{"compound": "NiAs-type PtSn", "space_group": "P63/mmc", "method": "SG4", "unit cell volume [Å³]": 79.79, "number of formula units Z": 2, "volume per atom [Å³]": 19.95}
{"compound": "KGe2I5", "space_group": "I4/mcm", "method": "r²SCAN+rVV10", "unit cell volume [Å³]": 1167, "number of atoms in the cell": 32, "volume per atom [Å³]": 36.47}
{"compound": "YPdB4", "space_group": "Cmmm", "method": "DFT (PBE)", "unit cell volume [Å³]": 253.4, "number of formula units Z": 4, "volume per atom [Å³]": 10.56}
{"compound": "Li3In2Se4F", "space_group": "Cm", "method": "DFT (r2SCAN)", "unit cell volume [Å³]": 3650, "number of formula units Z": 16}
{"compound": "GaAl2P3", "space_group": "P3m1", "method": "GFN1-xTB (tight binding)", "unit cell volume (6 atoms) [Å³]": 130.6, "volume per atom [Å³]": 21.76}
{"compound": "Sn4Si7C", "space_group": "P3m1", "method": "GFN1-xTB (tight binding)", "unit cell volume (12 atoms) [Å³]": 275.7, "volume per atom [Å³]": 22.98}
{"compound": "Cs2CaMgAs2", "space_group": "P-4m2", "method": "BLYP", "unit cell volume [Å³]": 224.8, "number of formula units Z": 1, "volume per atom [Å³]": 37.47}
{"compound": "GaBNP", "space_group": "P3m1", "method": "TPSS", "unit cell volume (Z = 1) [Å³]": 47.68}
{"compound": "CaPtP", "space_group": "Pmc21", "method": "DFT (r2SCAN)", "unit cell volume [Å³]": 236.7, "number of atoms in the cell": 12}
{"compound": "ordered Sc5Ge1.5Si1.5", "space_group": "P-62m", "method": "MACE-MPA-0 (machine-learned potential)", "unit cell volume (16 atoms) [Å³]": 320.6}
{"compound": "RbLuO2", "space_group": "R-3m", "method": "optB88-vdW", "unit cell volume (hexagonal axes) [Å³]": 196.2, "number of formula units Z": 3}
{"compound": "CdGaBiSe", "space_group": "R3m", "method": "DFT (PBEsol)", "unit cell volume (hexagonal axes, 12 atoms) [Å³]": 358.7, "volume per atom [Å³]": 29.89}
{"compound": "Sr6AsP2At3", "space_group": "C2/m", "method": "DFT (PBEsol)", "unit cell volume (24 atoms) [Å³]": 841.0}
{"compound": "In2PAs", "space_group": "P-4m2", "method": "PET-OMAD-S+D3(BJ) (machine-learned potential)", "unit cell volume [Å³]": 104.0, "number of formula units Z": 1}
{"compound": "Sc2MoC2Cl", "space_group": "P6_3/mmc", "method": "DFT (r2SCAN)", "unit cell volume (Z = 2) [Å³]": 162.2, "volume per atom [Å³]": 13.52}
{"compound": "Hf4SbAs3Bi4", "space_group": "I4mm", "method": "PET-OMat-S (machine-learned potential)", "unit cell volume [Å³]": 596.0, "number of atoms in the cell": 24}
{"compound": "BiTa2O6F", "space_group": "Imma", "method": "DFT (r2SCAN)", "unit cell volume [Å³]": 572.4, "number of atoms in the cell": 40}
{"compound": "HfBe", "space_group": "Cmcm", "method": "DFT (r2SCAN)", "unit cell volume [Å³]": 124.1, "number of formula units Z": 4, "volume per atom [Å³]": 15.51}
{"compound": "Ag2In2GeO6", "space_group": "C2/m", "method": "B3LYP", "unit cell volume [Å³]": 335.2, "number of formula units Z": 2, "volume per atom [Å³]": 15.24}
{"compound": "TiTa3Fe4Sb4", "space_group": "P-43m", "method": "DFT (r2SCAN)", "unit cell volume [Å³]": 207.0, "number of formula units Z": 1}
{"compound": "RbBiF6", "space_group": "P4_2/m", "method": "PBE0", "unit cell volume (16 atoms) [Å³]": 323.7}
{"compound": "Pb2HgB2O6", "space_group": "R-3m", "method": "DFT (r2SCAN)", "unit cell volume (hexagonal axes) [Å³]": 441.9, "number of formula units Z": 3}
{"compound": "NaBa2Cu3S5", "space_group": "C2/m", "method": "r²SCANh", "unit cell volume [Å³]": 940.3, "number of formula units Z": 4, "volume per atom [Å³]": 21.37}
{"compound": "CsRbMoS4", "space_group": "P2_1/m", "method": "r²SCAN+rVV10", "unit cell volume [Å³]": 437.1, "number of atoms in the cell": 14}
{"compound": "Cs2Cd3Te4", "space_group": "Pnma", "method": "r²SCAN+rVV10", "unit cell volume (36 atoms) [Å³]": 1378, "volume per atom [Å³]": 38.29}
{"compound": "Na2Pd3Se4", "space_group": "Fmmm", "method": "rMS-RPBEl", "unit cell volume [Å³]": 871.9, "number of atoms in the cell": 36, "volume per atom [Å³]": 24.22}
{"compound": "Be3WN4", "space_group": "P-43m", "method": "hybrid DFT (HSE06)", "unit cell volume (8 atoms) [Å³]": 70.96}
{"compound": "IrPt2AgO6", "space_group": "R3", "method": "hybrid DFT (HSE06)", "unit cell volume (hexagonal axes, Z = 3) [Å³]": 345.0}
{"compound": "CuHf2BTe2", "space_group": "P3m1", "method": "DFT (r2SCAN)", "unit cell volume [Å³]": 122.7, "number of atoms in the cell": 6}
{"compound": "CsK2AsO4", "space_group": "I-42m", "method": "DFT (r2SCAN)", "unit cell volume [Å³]": 322.1, "number of atoms in the cell": 16}
{"compound": "Sc2InGaN4", "space_group": "R-3m", "method": "DFT (r2SCAN)", "unit cell volume (hexagonal axes) [Å³]": 270.2, "number of formula units Z": 3}
{"compound": "AgHg3SbO6", "space_group": "R-3c", "method": "DFT (r2SCAN)", "unit cell volume (hexagonal axes) [Å³]": 1018, "number of formula units Z": 6, "volume per atom [Å³]": 15.42}